DFT results

SrMgSbBr in R-3m was studied in r2SCAN+rVV10, where its energy offset between the first and second valence bands equals 0.00 eV.
Within r2SCAN, MgZrRhIn in #216 is found to have an energy offset between the first and second valence bands of 0.00 eV.
Within r2SCAN+rVV10, C<sub>14</sub>H<sub>15</sub>FO<sub>3</sub>S in #2 is found to have an energy offset between the first and second valence bands of 0.01 eV.
Li2BaGeTe3S in Cm was studied in r2SCAN+rVV10, where its energy offset between the first and second valence bands equals 0.65 eV.
SmOBr in #129 was studied in r2SCAN+rVV10, where its energy offset between the first and second valence bands equals 0.00 eV.
Within r2SCAN, TlPaSiO<sub>5</sub> in #15 is found to have an energy offset between the first and second valence bands of 0.59 eV.
SrY<sub>2</sub>F<sub>8</sub> in #123 was studied in r2SCAN, where its energy offset between the first and second valence bands equals 0.19 eV.
C9H14ClN3O3 in P21 was studied in r2SCAN+rVV10, where its energy offset between the first and second valence bands equals 0.00 eV.
Within r2SCAN, LiNb<sub>3</sub>O<sub>8</sub> in #15 is found to have an energy offset between the first and second valence bands of 0.01 eV.
Within r2SCAN, Li<sub>3</sub>BrCl<sub>2</sub> in #43 is found to have an energy offset between the first and second valence bands of 0.00 eV.
Within r2SCAN, SrPtSeO<sub>6</sub> in #149 is found to have an energy offset between the first and second valence bands of 0.14 eV.
Within r2SCAN+rVV10, C<sub>35</sub>H<sub>33</sub>NO<sub>4</sub>S in #1 is found to have an energy offset between the first and second valence bands of 0.16 eV.